At the r²SCAN+rVV10 level, RaMnBi<sub>2</sub> in I4/mmm shows a hull distance of 0.0 meV/atom, a crystal binding energy relative to isolated atoms of 3.15 eV atom⁻¹, a total DOS at the Fermi energy of 0.16 per eV per atom, a band value of the electronic specific heat coefficient of 1.52 mJ/(mol K²), a density ρ of 8.50 g/cm³ and a SOC-corrected formation energy of -0.587 eV atom⁻¹.
According to PET-MAD, harmonic, at constant volume, on a structure that the potential relaxed and DFT didn't, GaB in Im-3 has a harmonic heat capacity at 298 K by a learned potential of 35.0 J/(mol K).
At the PBEsol+DMFT level, Ni<sub>3</sub>Se<sub>4</sub> in R-3m (in the Pt<sub>3</sub>Se<sub>4</sub> lattice) shows a Sommerfeld coefficient γ of 13.538 mJ/(mol K²).
At the r²SCAN+rVV10 level, CaPuBr<sub>4</sub> in C2/m shows a hull distance of 35 meV/atom, a crystal binding energy relative to isolated atoms of 4.00 eV atom⁻¹, a total DOS at the Fermi energy of 0.07 per eV per atom, a band value of the electronic specific heat coefficient of 0.96 mJ/(mol K²), a density ρ of 5.05 g/cm³ and a SOC-corrected formation energy of -1.963 eV atom⁻¹.
At the r²SCAN, harmonic, at constant volume level, Ba2Sc2O5 in Ima2 shows a r²SCAN-calculated harmonic lattice heat capacity C<sub>v</sub> at 298 K of 187.2 J/(mol K).
According to PBEsol+DMFT, PdNi<sub>2</sub>Ga in P4/mmm ((110)-plane biaxial strain: +1.6%, cell clamped out of plane) has a Sommerfeld coefficient γ of 28.544 mJ/(mol K²).
According to r²SCAN+rVV10, CaLaAsSe in R3m has an isochoric heat capacity C<sub>V</sub> at T = 50 K of 35.2 J/(mol K), an isochoric heat capacity C<sub>V</sub> at T = 100 K of 72.0 J/(mol K), an isochoric heat capacity C<sub>V</sub> at T = 200 K of 91.6 J/(mol K), an isochoric heat capacity C<sub>V</sub> at T = 298 K of 96.0 J/(mol K), an isochoric heat capacity C<sub>V</sub> at T = 600 K of 98.8 J/(mol K) and an isochoric heat capacity C<sub>V</sub> at T = 1000 K of 99.6 J/(mol K).
According to DFT-r2SCAN, Hf<sub>2</sub>PdSi<sub>2</sub> in C2/m has a hull distance of 41 meV/atom, a crystal binding energy relative to isolated atoms of 6.12 eV atom⁻¹, a total DOS at the Fermi energy of 0.39 per eV per atom, a band value of the electronic specific heat coefficient of 4.55 mJ/(mol K²), a density ρ of 10.42 g/cm³ and a SOC-corrected formation energy of -0.888 eV atom⁻¹.
According to r²SCAN+rVV10, Y<sub>6</sub>Ge<sub>2</sub>SbTe<sub>3</sub> in C2/m has a hull distance of 0.0 meV/atom, a crystal binding energy relative to isolated atoms of 5.19 eV atom⁻¹, a total DOS at the Fermi energy of 0.20 per eV per atom, a band value of the electronic specific heat coefficient of 5.6 mJ/(mol K²), a density ρ of 5.83 g/cm³ and a SOC-corrected formation energy of -1.478 eV atom⁻¹.
According to DFT-r2SCAN, VAlAsO in P4/nmm has a hull distance of 578 meV/atom, a crystal binding energy relative to isolated atoms of 4.65 eV atom⁻¹, a total DOS at the Fermi energy of 0.38 per eV per atom, a band value of the electronic specific heat coefficient of 3.60 mJ/(mol K²) and a density ρ of 5.16 g/cm³.
At the DFT-r2SCAN level, Ni<sub>6</sub>GaB<sub>2</sub> in Immm shows a hull distance of 51 meV/atom, a crystal binding energy relative to isolated atoms of 5.06 eV atom⁻¹, a total DOS at the Fermi energy of 0.41 per eV per atom, a band value of the electronic specific heat coefficient of 8.64 mJ/(mol K²) and a density ρ of 8.51 g/cm³.
According to DFT-r2SCAN, ScPtCu2 in Pmmn has a hull distance of 47 meV/atom, a crystal binding energy relative to isolated atoms of 4.99 eV atom⁻¹, a total DOS at the Fermi energy of 0.40 per eV per atom, a band value of the electronic specific heat coefficient of 3.72 mJ/(mol K²), a density ρ of 10.46 g/cm³ and a SOC-corrected formation energy of -0.599 eV atom⁻¹.